{"formula": "ScNiRhPt", "sg": "Pmmm, #47", "xc": "r²SCAN + SOC", "mL(Pt) with spins along the c direction [Bohr magnetons]": 0.048, "m_orb(Pt) for M ∥ b [Bohr magnetons]": 0.035}
{"formula": "CaNi5", "sg": "P6/mmm, #191", "xc": "r²SCAN + SOC", "mL(Ca) with spins along the c direction [Bohr magnetons]": -0.002, "orbital moment μL of Ca for spins parallel to the a axis [Bohr magnetons]": -0.001}
{"formula": "MnNi2Cu", "sg": "P4/mmm, #123", "xc": "r²SCAN + SOC", "mL(Ni) with spins along the c direction [Bohr magnetons]": 0.040, "mL(Cu) with spins along the c direction [Bohr magnetons]": 0.004, "orbital moment μL of Ni for spins parallel to the a axis [Bohr magnetons]": 0.038, "orbital moment μL of Cu for spins parallel to the a axis [Bohr magnetons]": 0.002}